## Ti3PtAl2N [Fd-3m]
r2SCAN results
bare intraband plasma frequency ħω_p: 1.87 eV
energy of the lowest plasmon mode: 18.18 eV
−ε′/ε″ (633 nm): 0.19
solar absorptance of an opaque sample: 45 %
T_lum (film thickness 10 nm): 30 %
mean ε2 over 800–2500 nm (interband only, no Drude term): 41

## Y2CrGaC [P4/mmm]
r2SCAN results
bare intraband plasma frequency ħω_p: 2.64 eV
minimum unscreened plasma energy over polarizations: 2.20 eV
energy of the lowest plasmon mode: 14.39 eV
solar absorptance of an opaque sample: 51 %
T_lum (film thickness 10 nm): 25 %
bandwidth of hyperbolic dispersion: 0.00 eV

## Ti2TaCo3 [P4/mmm]
r2SCAN results
bare intraband plasma frequency ħω_p: 3.85 eV
minimum unscreened plasma energy over polarizations: 3.52 eV
energy of the lowest plasmon mode: 16.25 eV
solar absorptance of an opaque sample: 48 %
T_lum (film thickness 10 nm): 22 %
bandwidth of hyperbolic dispersion: 0.00 eV

## Y5NiRh4 [P4/mmm]
r2SCAN results
bare intraband plasma frequency ħω_p: 4.35 eV
minimum unscreened plasma energy over polarizations: 3.98 eV
energy of the lowest plasmon mode: 11.37 eV
−ε′/ε″ (633 nm): 0.48
solar absorptance of an opaque sample: 40 %
T_lum (film thickness 10 nm): 46 %

## SrInGe [C2/m]
r2SCAN results
bare intraband plasma frequency ħω_p: 2.69 eV
minimum unscreened plasma energy over polarizations: 1.91 eV
energy of the lowest plasmon mode: 12.17 eV
solar absorptance of an opaque sample: 49 %
T_lum (film thickness 10 nm): 17 %
bandwidth of hyperbolic dispersion: 0.01 eV

## ZrPdGa2 [Cmcm]
r2SCAN results
bare intraband plasma frequency ħω_p: 4.04 eV
minimum unscreened plasma energy over polarizations: 3.30 eV
energy of the lowest plasmon mode: 14.55 eV
solar absorptance of an opaque sample: 46 %
T_lum (film thickness 10 nm): 22 %
bandwidth of hyperbolic dispersion: 0.00 eV

## Sr2Pd4AuGa3 [P-4m2]
r2SCAN results
bare intraband plasma frequency ħω_p: 4.68 eV
minimum unscreened plasma energy over polarizations: 3.37 eV
energy of the lowest plasmon mode: 11.44 eV
−ε′/ε″ (633 nm): 0.90
solar absorptance of an opaque sample: 32 %
T_lum (film thickness 10 nm): 40 %

## Y3Ni3Ga [Cmcm]
r2SCAN results
bare intraband plasma frequency ħω_p: 2.99 eV
minimum unscreened plasma energy over polarizations: 2.48 eV
energy of the lowest plasmon mode: 13.75 eV
−ε′/ε″ (633 nm): 0.16
solar absorptance of an opaque sample: 39 %
T_lum (film thickness 10 nm): 26 %

## CaLaPt10 [Pmmm]
r2SCAN results
bare intraband plasma frequency ħω_p: 4.98 eV
minimum unscreened plasma energy over polarizations: 4.37 eV
−ε′/ε″ (633 nm): 0.41
solar absorptance of an opaque sample: 33 %
T_lum (film thickness 10 nm): 21 %
bandwidth of hyperbolic dispersion: 0.00 eV

## Pt3Sb2 [Ibam]
r2SCAN results
bare intraband plasma frequency ħω_p: 3.97 eV
minimum unscreened plasma energy over polarizations: 3.68 eV
energy of the lowest plasmon mode: 16.48 eV
−ε′/ε″ (633 nm): 0.22
solar absorptance of an opaque sample: 41 %
T_lum (film thickness 10 nm): 24 %

## La3Au2Al7 [R-3m]
r2SCAN results
bare intraband plasma frequency ħω_p: 3.69 eV
minimum unscreened plasma energy over polarizations: 3.18 eV
energy of the lowest plasmon mode: 13.13 eV
−ε′/ε″ (633 nm): 0.10
solar absorptance of an opaque sample: 37 %
T_lum (film thickness 10 nm): 16 %

## Zr2In3 [Fdd2]
r2SCAN results
bare intraband plasma frequency ħω_p: 3.10 eV
minimum unscreened plasma energy over polarizations: 2.54 eV
energy of the lowest plasmon mode: 13.63 eV
solar absorptance of an opaque sample: 47 %
T_lum (film thickness 10 nm): 25 %
bandwidth of hyperbolic dispersion: 0.00 eV

## La2Cu2GeSi [P-6m2]
r2SCAN results
bare intraband plasma frequency ħω_p: 2.10 eV
minimum unscreened plasma energy over polarizations: 1.12 eV
energy of the lowest plasmon mode: 13.51 eV
solar absorptance of an opaque sample: 52 %
T_lum (film thickness 10 nm): 36 %
bandwidth of hyperbolic dispersion: 0.00 eV

## YNbCo4B4 [P4/mmm]
r2SCAN results
bare intraband plasma frequency ħω_p: 3.84 eV
minimum unscreened plasma energy over polarizations: 3.70 eV
energy of the lowest plasmon mode: 19.47 eV
solar absorptance of an opaque sample: 44 %
T_lum (film thickness 10 nm): 25 %
bandwidth of hyperbolic dispersion: 0.00 eV

## SmIr2Si2 [I4/mmm]
r2SCAN results
bare intraband plasma frequency ħω_p: 4.44 eV
minimum unscreened plasma energy over polarizations: 3.81 eV
energy of the lowest plasmon mode: 17.23 eV
solar absorptance of an opaque sample: 47 %
T_lum (film thickness 10 nm): 33 %
bandwidth of hyperbolic dispersion: 0.00 eV

## Ba2ZnSi3 [Fmmm]
r2SCAN results
bare intraband plasma frequency ħω_p: 2.69 eV
minimum unscreened plasma energy over polarizations: 1.60 eV
energy of the lowest plasmon mode: 11.31 eV
solar absorptance of an opaque sample: 60 %
T_lum (film thickness 10 nm): 36 %
bandwidth of hyperbolic dispersion: 0.00 eV

## TaRuAs [P-6m2]
r2SCAN results
bare intraband plasma frequency ħω_p: 3.68 eV
minimum unscreened plasma energy over polarizations: 3.59 eV
energy of the lowest plasmon mode: 23.02 eV
solar absorptance of an opaque sample: 44 %
T_lum (film thickness 10 nm): 15 %
bandwidth of hyperbolic dispersion: 0.00 eV

## IrB [P-6m2]
r2SCAN results
bare intraband plasma frequency ħω_p: 5.21 eV
minimum unscreened plasma energy over polarizations: 4.01 eV
energy of the lowest plasmon mode: 13.03 eV
solar absorptance of an opaque sample: 44 %
bandwidth of hyperbolic dispersion: 0.00 eV

## Pt3Bi2Te2 [C2/m]
r2SCAN results
bare intraband plasma frequency ħω_p: 4.42 eV
minimum unscreened plasma energy over polarizations: 3.50 eV
energy of the lowest plasmon mode: 15.91 eV
−ε′/ε″ (633 nm): 0.35
solar absorptance of an opaque sample: 36 %
T_lum (film thickness 10 nm): 23 %

## Pd2CuAg [R-3m]
r2SCAN results
bare intraband plasma frequency ħω_p: 6.38 eV
minimum unscreened plasma energy over polarizations: 5.78 eV
−ε′/ε″ (633 nm): 0.49
solar absorptance of an opaque sample: 33 %
T_lum (film thickness 10 nm): 27 %
bandwidth of hyperbolic dispersion: 0.00 eV

## Y2MgIn [P4/mmm]
r2SCAN results
bare intraband plasma frequency ħω_p: 3.15 eV
minimum unscreened plasma energy over polarizations: 2.40 eV
energy of the lowest plasmon mode: 11.99 eV
−ε′/ε″ (633 nm): 0.09
solar absorptance of an opaque sample: 45 %
T_lum (film thickness 10 nm): 25 %

## SrAgTe2S4 [I-42m]
r2SCAN results
bare intraband plasma frequency ħω_p: 2.85 eV
minimum unscreened plasma energy over polarizations: 2.63 eV
energy of the lowest plasmon mode: 17.53 eV
−ε′/ε″ (633 nm): 0.53
solar absorptance of an opaque sample: 47 %
T_lum (film thickness 10 nm): 42 %

## Hf2AgAu [P4mm]
r2SCAN results
bare intraband plasma frequency ħω_p: 4.26 eV
minimum unscreened plasma energy over polarizations: 3.65 eV
energy of the lowest plasmon mode: 13.10 eV
solar absorptance of an opaque sample: 47 %
T_lum (film thickness 10 nm): 20 %
bandwidth of hyperbolic dispersion: 0.00 eV

## HoRhIn [P-62m]
r2SCAN results
bare intraband plasma frequency ħω_p: 3.44 eV
minimum unscreened plasma energy over polarizations: 2.95 eV
energy of the lowest plasmon mode: 13.27 eV
−ε′/ε″ (633 nm): 0.01
solar absorptance of an opaque sample: 40 %
T_lum (film thickness 10 nm): 29 %